Computed values

Calculations on cubic double perovskite NbGdBa2O6 with r2SCAN yield a total magnetic moment of 7.0 μB per formula unit.

Calculations on Ni4Pd4Pt (#139) with r2SCAN yield a total magnetic moment of 5.22 μB per formula unit.

Calculations on Fe6PtMn (#187) with TM (remark: another spin order may be lower) yield a total magnetic moment of 20.46 μB per formula unit.

With r2SCANh, we obtain for NbBaO2N (#144) a total magnetic moment of 0.00 μB per formula unit.

With r2SCAN, we obtain for Cu4CaP2 (#166) a total magnetic moment of 0.00 μB per formula unit.

With PBEsol, we obtain for Ni5CoFeMn (#25) (remark: another spin order may be lower) a total magnetic moment of 10.53 μB per formula unit.

With optB88-vdW, we obtain for ZnFe2NiN (#123) (remark: another spin order may be lower) a total magnetic moment of 3.93 μB per formula unit.

With r2SCAN, we obtain for SnCaSiO5 (#2) a total magnetic moment of 0.00 μB per formula unit.

With r2SCAN, we obtain for CoCu3 (R-3m) (remark: other calculations of this phase find no net moment) a total magnetic moment of 1.87 μB per formula unit.

Calculations on GaMn2Nb (#225) with AM05 yield a total magnetic moment of 1.98 μB per formula unit.

With BLYP, we obtain for 3R-FeCuO2 (remark: in its own antiferromagnetic order) a total magnetic moment of 0.00 μB per formula unit.

Calculations on Sn2HfO4 (#14) with r2SCAN yield a total magnetic moment of 0.00 μB per formula unit.

With HSE03, we obtain for MnNi7 (Fm-3m) a total magnetic moment of 9.37 μB per formula unit.

With r2SCAN, we obtain for LiK2CsGe2Si2 (#63) a total magnetic moment of 0.00 μB per formula unit.

Calculations on V4CdO11 (#63) with r2SCAN yield a total magnetic moment of 0.00 μB per formula unit.

Calculations on Pt3Te2 (#155) with r2SCAN yield a total magnetic moment of 0.00 μB per formula unit.